Computed values

| formula | space group | system | method | remark | result | measured |
|---|---|---|---|---|---|---|
| (10-11) 10H-silicon carbide surface | P3m1 | - | r2SCAN | may be polar | surface energy 3.39 J/m2 | SiC (phase not stated): mean surface energy 2.8 J/m² (ceramic) |
| Ba5Se4S | Immm | Pr_{Ba}, site 2a at 0 0 0, in the growth that favours it most | r2SCAN+rVV10 with HSE06 band edges | - | formation energy with Fermi level at valence band top (charge +1) -2.17 eV; formation energy with Fermi level at valence band top (charge 0) 0.63 eV | - |
| ilmenite-type magnesium metagermanate | - | - | r2SCAN | - | mean on site force constant (Mg) 177 N/m; mean on site force constant (Ge) 454 N/m; mean on site force constant (O) 264 N/m | - |
| C12H10Cl2HgN2O4 | P-1 | - | r2SCAN+D3(BJ) | - | energy of formation -0.40 eV/atom | - |
| Zr2Pd/gallium nitride (10-10) interface | - | - | r2SCAN | - | interface energy -0.49 J/m² | - |
| MnCoAl2 | I4/mmm | double counting: fixed, bands: pbesol, kelvin: 600 | PBEsol+DMFT at 600 K with a fixed double counting, paramagnetic | - | paramagnet's gap by DMFT 0.0 eV; paramagnet's largest lasting local moment along one axis by DMFT 2.36 μB; largest instantaneous local moment along one axis by DMFT 2.77 μB | - |
| GeS2 | P42/nmc | at 300 K | r2SCAN+rVV10 | - | frequency below which heat is carried in 100 nm grains (50%) 92 cm-1; frequency below which heat is carried in 100 nm grains (90%) 160 cm-1 | - |
| Ba3Ag3InTe6 | Cmc21 | - | r2SCAN+rVV10 | - | bulk over shear modulus 2.03; longitudinal sound speed 3.03 km/s; transverse sound speed 1.65 km/s; mean sound speed 1.84 km/s; Debye temperature 171 K; minimum lattice thermal conductivity 0.34 W/(m K) | - |
| CaMg3SiN4 | I41/a | Si_{Mg}, site 16f at 0.03 0.09 0.56, in the growth that favours it most | r2SCAN with HSE06 band edges | further charges may be stable | formation energy with Fermi level at valence band top (charge +2) -3.45 eV; formation energy with Fermi level at valence band top (charge +1) -0.25 eV; formation energy with Fermi level at valence band top (charge 0) 3.24 eV | - |
| BaHfAs2 | R-3m | - | r2SCAN+rVV10 | - | states at Fermi level with spin-orbit coupling 0.13 per eV per atom | - |
| Cd6SeS3Te2 | C2 | +2.4% shear strain between [100] and [010] | HSE06 | - | calculated smallest direct gap 1.383 eV; energy relative to the unstrained cell 1.187 meV/atom; shear stress 0.545 GPa | - |
| SbNbO4 | Cmc21 | +1.6% biaxial strain in the (001) plane | HSE06 | - | calculated band gap 3.31 eV | unstrained SbNbO4 (Pna21): band gap 3.1 eV (powder) |